Simulation summary

[mBJ] Ag2 Ba1 S3 Se1 Si1 (Cmm2): theoretical lowest direct band-gap energy E_dir = 1.895 eV
[r2SCAN] C2 Cr1 Ga2 Mo3 (P3m1): unscreened Drude ħω_p = 3.73 eV, lowest principal unscreened plasma frequency = 1.45 eV, lowest plasmon energy = 22.25 eV, solar absorptance of an opaque sample = 45 %, luminous transmittance of a 10 nm thick film = 25 %, width of the energy range where the principal components of Re ε differ in sign = 0.16 eV
[r2SCAN] Mg1 N1 Ti3 (Pm-3m), (3 1 0)-oriented surface: surface energy σ = 2.20 J/m2
[PBEsol on HSE06 bands] CuAu-ordered In0.5Ga0.5P (P-4m2), n-type conduction: high-energy cut-off of the phonon spectrum = 45 meV
[r2SCAN] Ag1 Se1 Te1 Y1 (Cmm2) (remark: doubtful): static εr = 18.5
[r2SCAN] Hf2 N2 Se1 (P63/mmc), T/K = 300: frequency at which the normalised accumulated lattice thermal conductivity for 100 nm crystallites reaches 50% = 111 cm⁻¹, frequency at which the normalised accumulated lattice thermal conductivity for 100 nm crystallites reaches 90% = 192 cm⁻¹
[r2SCAN+rVV10] Pm-3m ZrRh3(100) on Fm-3m TaN(100): work of separation = 3.84 J/m2, minimum distance across the interface d_min = 2.29 Å, work function of ZrRh3 minus that of TaN = 1.68 eV
[r2SCAN] Ge2 Sn1 Y4 (I-42d): density of states at the Fermi level with spin-orbit coupling = 0.08 per eV per atom